When K2 Na1 Ta1 Te4 in I$\bar{4}$2m, #121 is calculated with r2SCAN+rVV10, the m$_e$* is 0.91 m_e.

We ran r2SCAN+rVV10 on NaLaCdCl6 in P-31c and found that its m$_e$* is 7.10 m_e.